DFT results

DFT-PBE predicts that Li5Cu3O6(O2)2 in C2/m has a net spin moment of 0.1 μB/atom.
r2SCAN+rVV10 gives In₂GeTe₄ in No. 166 a net spin moment of 0.0 μB/atom.
DFT (r2SCAN) gives CeNiAs2 in P4/nmm a net spin moment of 0.0 μB/atom.
r2SCAN+rVV10 predicts that TaRb₃S₄ in No. 62 has a net spin moment of 0.0 μB/atom.
r2SCAN+rVV10 predicts that MgGePCl₃ in No. 6 has a net spin moment of 0.0 μB/atom.
r2SCAN+rVV10 gives Nb₃BS in No. 63 a net spin moment of 0.0 μB/atom.
DFT (r2SCAN) gives ThCr2Si2-type Pd₂BaAs₂ in No. 139 a net spin moment of 0.0 μB/atom.
r2SCAN+U+rVV10 gives NbVBr2Cl2 in P-1 a net spin moment of 0.0 μB/atom.
r2SCAN+rVV10 gives U₄BiPbN₄ in No. 123 a net spin moment of 0.6 μB/atom.
vdW-DF3-opt2 predicts that ErCl₃ in No. 12 (remark: 4f moments left out) has a net spin moment of 0.0 μB/atom.
DFT (r2SCAN) predicts that Al₂S₃ in No. 156 has a net spin moment of 0.0 μB/atom.
r2SCAN+rVV10 predicts that LuGdS₃ in No. 63 has a net spin moment of 1.4 μB/atom.
DFT (r2SCAN) gives Sn₂LaNaSe₄ in No. 42 a net spin moment of 0.0 μB/atom.
DFT (r2SCAN) gives Ir₃Fe in No. 25 a net spin moment of 0.0 μB/atom.
DFT (r2SCAN) predicts that Al₆Au₂V₁₀C₅ in No. 166 has a net spin moment of 0.0 μB/atom.
DFT (r2SCAN) predicts that BePd₇Gd in No. 216 (remark: the magnetic order is undecided) has a net spin moment of 0.8 μB/atom.